Rb2Se5 in C2/m; DFT (r2SCAN); unit cell volume (Z = 2) 443.3 Å³